DFT results

| compound | symmetry | theory | remark | result |
|---|---|---|---|---|
| Mn(SO4)2 | P-3 | r2SCAN+U+rVV10 | - | unit cell volume 127.7 Å³; number of atoms in the cell 11 |
| Eu3Ta2O3N4 | No. 139 | DFT-PBE | - | volume of the conventional unit cell 335.8 Å³; number of formula units Z 2 |
| LaBiSe3 | No. 63 | r2SCAN+rVV10 | - | unit cell volume (20 atoms) 567.4 Å³ |
| Ca2OSe | No. 129 | DFT (r2SCAN) | - | unit cell volume 165.0 Å³; number of formula units Z 2; volume per atom 20.62 Å³ |
| Ag2TeBr6 | No. 148 | vdW-DF-cx | - | unit-cell volume (hexagonal axes, Z = 3) 744.7 Å³ |
| V2CO | No. 123 | DFT (r2SCAN) | not the ground state; doubtful | cell volume V (Z = 1) 37.69 Å³ |
| NbW7C8 | No. 225 | DFT-PBEsol | - | volume of the unit cell 662.0 Å³; number of formula units Z 4 |
| dhcp aluminum | - | EAM (force field) | - | cell volume (4 atoms) 66.44 Å³ |
| Y2ScInN4 | Cm | MACE-MPA-0 (machine-learned potential) | - | unit cell volume 216.6 Å³; number of formula units Z 2; volume per atom 13.54 Å³ |
| magnesium metasilicate (MgSiO3) | No. 12 | rigid-ion Morse (force field) | - | cell volume (Z = 4) 190.0 Å³ |
| Ta8V8Fe5Co3 | No. 89 | r2SCAN+rVV10 | - | cell volume V 334.2 Å³; number of atoms in the cell 24 |
| Sc3Co2Ru | No. 123 | DFT (r2SCAN) | - | unit cell volume 94.74 Å³; number of atoms in the cell 6; volume per atom 15.79 Å³ |